Simulation summary

- Al3AuSc3Sn2 (space group P-62m): r2SCAN (ρλ)_max (worst transport axis) 26.5 ×10⁻¹⁶ Ω m²
- Al4Ge9La17N33 (space group F-43m): r2SCAN shifted to the HSE06 gap direct absorption onset at α = 10 μm⁻¹ 3.44 eV, direct-transition absorption coefficient α(589 nm) 0.00 per μm, ideal PCE at 0.5 μm absorber thickness (direct transitions only) 4.7 %
- Cl6CuEuRb2 (space group I4/mmm): r2SCAN+rVV10 net magnetization 0.60 μB per atom
- CoSi contact on AlGaN2 (10-10): r2SCAN interfacial energy γ 2.03 J/m2
- orthorhombic LaO3Sc (space group Pnma): r2SCAN r²SCAN adhesion energy per unit area on silver (001) 0.71 J/m2, r2SCAN wetting ratio with Ag(001) 0.35
- CdMg2Se4Zn (space group P-4m2), +1% biaxial strain in the (110) plane: PBEsol lowest optical-branch frequency at the BZ center (negative for an imaginary mode) 39.81 cm⁻¹, direction-averaged optical dielectric constant 5.988, zero-frequency electronic refractive index (directional average) 2.447
- HfN6Y5 (space group C2/m), (10-1) slab, N-terminated, with Y5HfN4 beneath: r2SCAN mean in-plane tensile surface stress 2.6 N/m
- O-Sc glass (40 at.% Sc, balance O), interstitial Ag, mean over sites: HSE06 (remark: this method missed its lab check; a learned potential made the glass; only 3 of 6 sites gave a value) vertical transition level (+1 → 0) relative to the valence band maximum 5.18 eV, energy separation from the vertical +1 → 0 level up to the conduction band edge 0.20 eV
- B3O6Y (space group Ibam): r2SCAN high-frequency dielectric constant 3.06, vibrational part of the static dielectric constant 5.15, index of refraction (n) 1.75, double refraction 0.042, optical reflectivity at photon energies below Eg 0.074, electronic part of the polarisability (αel) 9.53 Å³ per formula unit
- Nb2Tc2C3 (space group C2/m), (001) surface: PBEsol surface energy γ 2.19 J/m2
- D03 Mn3Si: r2SCAN Mn–Mn nearest-neighbor distance 2.44 angstrom, Mn–Si nearest-neighbor distance 2.44 angstrom
- Er3InNa4O8 (space group R-3m): r2SCAN effective mass of electrons in the (001) plane 0.34 mₑ, effective mass of electrons along the crystallographic c axis 0.52 mₑ
- La6In2ON (space group Fm-3m): r2SCAN+rVV10 elastic shear modulus 44.2 GPa, modulus of elasticity in tension 110 GPa, Poisson's ratio σ 0.24, ρ 6.89 g/cm3, bulk modulus 72.0 GPa, A^U 0.02
- ilmenite-type CuO3V (space group R-3), start: r²SCAN, carriers: electrons: G0W0 from r2SCAN G0W0 electron effective mass along the heaviest direction 4.77 mₑ, assured electron density-of-states effective mass (G0W0) 8.64 mₑ, electron Fermi-surface complexity factor from one-shot GW 5.6, assured G₀W₀ conduction-band complexity factor 5.6
- NbO6Pb2Zr (space group R3m): HSE06 (remark: without LO-TO splitting) maximum zone-center phonon frequency (no LO-TO splitting) 762 cm⁻¹
- Cs3O4Re (space group I-42m), (101) slab: r2SCAN+rVV10 (remark: perhaps lowered by a distortion) surface energy γ 0.35 J/m2